First-principles data

compound & space group & functional & result \\
\hline
Ba4AsSe3 & I4/mmm & r2SCAN+rVV10 & energy above hull 106 meV/atom; cohesive energy 4.53 eV/atom; states at Fermi level 0.27 per eV per atom; unenhanced Sommerfeld coefficient 5.04 mJ/(mol K²); density 4.92 g/cm³ \\
SmAgAs$_2$ & Pnma & DFT-r2SCAN & energy above hull 5 meV/atom; states at Fermi level 0.11 per eV per atom; unenhanced Sommerfeld coefficient 1.08 mJ/(mol K²); density 7.94 g/cm³ \\
LaRhPdGa2 & P4/nmm & DFT-r2SCAN & energy above hull 0.0 meV/atom; cohesive energy 4.73 eV/atom; states at Fermi level 0.44 per eV per atom; unenhanced Sommerfeld coefficient 5.15 mJ/(mol K²); density 8.45 g/cm³ \\
PdGa$_5$ & I4/mcm & DFT-r2SCAN & energy above hull 12 meV/atom; cohesive energy 3.27 eV/atom; states at Fermi level 0.20 per eV per atom; unenhanced Sommerfeld coefficient 2.76 mJ/(mol K²); density 7.36 g/cm³ \\